Calculated properties

crystal & space group & system & theory & result \\
\hline
Rh2SrSb2 & I4/mmm, tetragonal & - & r2SCAN & per-atom electron population of the occupied Rh(4d) states 8.6; mean energy of the filled rhodium 4d states measured from the Fermi level -2.76 eV; per-atom electron population of the occupied Sb(5s) states 1.6; mean energy of the filled antimony 5s states measured from the Fermi level -10.33 eV; per-atom electron population of the occupied Sb(5p) states 3.6; mean energy of the filled antimony 5p states measured from the Fermi level -3.95 eV \\
YGe2 & Cmmm, orthorhombic & - & r2SCAN & EFG tensor eigenvalue Vzz for Y -3.34 ×10²¹ V/m²; Y-site field-gradient asymmetry parameter 0.38 \\
RuSc & Imma, orthorhombic & - & r2SCAN & density of states at the Fermi level 0.53 per eV per atom \\
InMgSb & Pnma, orthorhombic & evaluated at temperature T = 300 K & r2SCAN+rVV10 & phonon thermal conductivity along the a axis 0.49 W/(m K); κL,b 0.62 W/(m K); κL,c 0.62 W/(m K) \\